Computed values

GW (G0W0 from r2SCAN) predicts that Mg$_{2}$Cd$_{3}$TeS$_{4}$ [No. 119] has a calculated E$_{gap}$ of 2.23 eV.
DFT (r2SCAN) gives Sc$_{5}$Mg$_{4}$ [No. 139] a magnesium electric field gradient (V$_{zz}$) of 0.33 ×10²¹ V/m², an asymmetry parameter of the electric field gradient at Mg of 0.90, a modulus of the magnesium nuclear quadrupole coupling e²Qq/h of 1.61 MHz and a max. NQR freq. (Mg) of 0.433 MHz.
DFT (r2SCAN) gives NpPtGa$_{5}$ [No. 123] a shortest Pt–Ga distance of 2.57 Å, a NN Ga–Ga separation of 2.78 Å and a shortest Np–Ga distance of 2.98 Å.
r2SCAN shifted to the HSE06 gap predicts that PbCuScS$_{3}$ [No. 63] has a calculated absorption onset energy minus bandgap of 0.43 eV, a direct absorption onset at α = 10 μm⁻¹ of 3.04 eV, an absorption coefficient at 589 nm from direct transitions of 0.00 per μm and an ideal solar cell efficiency for a 0.5 μm thick absorber with direct absorption only of 10.5 %.
PET-OMat-S (machine-learned potential) predicts that Ac4SeS3Br4 [I-42m] has a volume of 32.9 Å^3/atom.
r2SCAN+rVV10 gives PdTeSe [No. 156] an avg. Bader charge (Pd) of 0.02 e, an avg. Bader charge (Te) of 0.30 e and an avg. Bader charge (Se) of -0.32 e.
DFT (r2SCAN) gives Zr$_{6}$VTe$_{2}$ [No. 189] an unsigned on-site spin magnetic moment (V, w/ SOC) of 1.45 Bohr magnetons.
DFT (r2SCAN) gives Pu$_{2}$Rh$_{3}$Al [No. 166] a density of states at the Fermi energy including spin-orbit interaction of 0.65 per eV per atom.
DFT (r2SCAN) predicts that Zr$_{2}$Al$_{3}$C$_{4}$ [No. 194] (remark: metallic, and in good metals electrons carry most of the heat) has a bulk/shear modulus ratio of 1.24, a longitudinal sound velocity of 9.34 km s⁻¹, a shear-wave speed c$_{s}$ of 5.82 km s⁻¹, a mean sound velocity v$_{m}$ of 6.42 km s⁻¹, a Debye characteristic temperature of 835 K and a minimum lattice contribution to the thermal conductivity of 2.2 W/(m·K).
DFT (r2SCAN) predicts that TmPdSn [No. 189] has an a-axis resistivity at 300 K of 53 μΩ cm and a ρ$_{c}$(300 K) of 24 μΩ cm.
r2SCAN+U predicts that K$_{2}$Co(SO$_{4}$)$_{2}$·6H$_{2}$O Tutton's salt has a G of 11.4 GPa, a modulus of elasticity of 30.1 GPa, a ν of 0.32, a ρ$_{calc}$ of 2.23 g/cc, a modulus of hydrostatic compression of 27.8 GPa and a universal anisotropy index A^U of 0.38. Measurements on it find a density of 2.218 g/cm³.
hybrid DFT (HSE06) predicts that B on Be's site next to Li on Be's site in wurtzite BeO [P63mc] (remark: shallow levels aren't counted) has a most positive stable net charge of 1 e.
r2SCAN+rVV10 predicts that Ba$_{3}$Al$_{2}$Te$_{6}$ [No. 15] has a calculated lowest direct energy gap with spin–orbit effects of 1.97 eV.
r2SCAN+rVV10 predicts that C$_{8}$H$_{20}$N$_{14}$Ni [No. 2] has a pressure derivative of the band gap of -89.4 meV/GPa, a calculated V(dE_g/dV) of 1.63 eV, a calculated slope of the minimum direct gap vs. ln(V/V$_{0}$) of 1.38 eV, a volume dependence of the magnetic moment, ∂ln m/∂ln V of 0.00 and a modulus of hydrostatic compression of 18.2 GPa.
phonons at Γ and the response to a field (r2SCAN+rVV10) predicts that Sr2CuBi [Fm-3m] (temperature: 300, bands: hse06, carriers: electrons, doping: 19) has a static dielectric constant used in AMSET of 43.5 and a ħω_po of 15 meV.
r2SCAN+U shifted to the HSE06 gap predicts that Li$_{5}$VO(PO$_{4}$)$_{2}$ [No. 72] has a calculated absorption onset energy minus bandgap of 0.00 eV, a direct absorption onset at α = 10 μm⁻¹ of 3.07 eV, an absorption coefficient at 589 nm from direct transitions of 0.00 per μm and an ideal solar cell efficiency for a 0.5 μm thick absorber with direct absorption only of 3.0 %.
DFT (r2SCAN) predicts that CrU$_{2}$Se$_{6}$ [No. 14] has a magnetic moment of 0.68 μB/atom.
r2SCAN + SOC predicts that RhPoCl [C2/m] has an energy separation of the spin-split valence bands of 0.00 meV, a VB spin-splitting coefficient α of 0.00 eV Å, a spin-orbit-induced spin splitting in the conduction band of 0.00 meV and a conduction band spin splitting parameter α$_{c}$ of 0.00 eV Å.
r2SCAN+U+rVV10 shifted to the HSE06 gap gives Fe$_{2}$SnCl$_{8}$ [No. 12] a n(0) of 2.00, a clamped-ion dielectric permittivity ε(∞) of 3.99, a real refractive index (589 nm) of 2.21, a birefringence in the long-wavelength limit of 0.261, an optical anisotropy Δn (589 nm) of 0.531 and a direct absorption onset at α = 1 μm⁻¹ of 2.45 eV.
r2SCAN+rVV10 predicts that Rb$_{2}$MnU$_{2}$Se$_{6}$ [No. 12] has a local magnetic moment on Mn of 4.45 Bohr magnetons and a local magnetic moment on U of 2.07 Bohr magnetons.
DFT (r2SCAN) predicts that Y$_{2}$Au$_{3}$InAl$_{4}$ [No. 115] has a ρ × λ (worst axis) of 29.7 ×10⁻¹⁶ Ω m².
DFT (r2SCAN) gives Si$_{16}$BC$_{14}$N [No. 111] a G of 197 GPa and a modulus of elasticity of 455 GPa.
DFT (r2SCAN) predicts that GdBO$_{3}$ [No. 15] has a maximum integrated spin magnetization within an atomic sphere of 6.87 Bohr magnetons, an avg. spin splitting (VBM − 1 eV to VBM) of 0.017 eV, a mean spin splitting ⟨ΔE$_{s}$⟩ of the empty bands (lowest 1 eV) of 0.003 eV and an energy of the lowest competing magnetic order relative to the lowest altermagnetic order of 0.0 meV per magnetic atom.
DFT (PBEsol) predicts that MnTe [F-43m] (-1.5% biaxial strain in the (111) plane) has a strain-induced change in total energy of 2.378 meV atom⁻¹ and a mean in-plane stress σ$_{∥}$ (positive = tensile) of -0.776 GPa.
r2SCAN+rVV10 shifted to the HSE06 gap gives SrPb$_{4}$Se$_{5}$ [No. 71] a n(0) of 3.54, a clamped-ion dielectric permittivity ε(∞) of 12.5, a real refractive index (589 nm) of 4.59, a birefringence in the long-wavelength limit of 0.211, an optical anisotropy Δn (589 nm) of 0.654 and a direct absorption onset at α = 1 μm⁻¹ of 1.52 eV.
r2SCAN+U+rVV10 predicts that KCdMnBr5 [C2/c] has a valence-band separation E$_{v1}$ − E$_{v2}$ within the VBM spin channel of 0.00 eV.
r2SCAN+rVV10 gives Cmcm HfTe5(010) on P3121 Te(10-10) (remark: this method failed a lab check: work of separation) a work of separation (WoS) of 0.19 J/m^2.
DFT (r2SCAN) gives EuNpN$_{3}$ [No. 74] an imaginary part of the dielectric constant due to interband transitions at 3 eV of 8.2 and an imaginary part of the dielectric constant due to interband transitions at 5 eV of 10.
DFT (r2SCAN) gives hexagonal Gd$_{2}$O$_{2}$S [No. 164] (remark: without LO-TO splitting) a highest phonon wavenumber at q = 0 (without LO–TO splitting) of 444 cm-1.
r2SCAN+rVV10 with HSE06 band edges predicts that Ag vacancy in CsAgCl2 [Cmcm] (remark: further charges may be stable) has an acceptor ionization energy (0/-1) of 1.09 eV and a (0/-1) acceptor level below the conduction band of 2.70 eV.
DFT (r2SCAN) gives RaMnH$_{9}$ [No. 194] an in-plane (ab) hole effective mass of 14 mₑ and an effective mass of holes in the c direction of 4.8 mₑ.
DFT (r2SCAN) gives SrCa$_{2}$CdO$_{4}$ [No. 166] an E$_{form}$ of -2.65 eV per atom.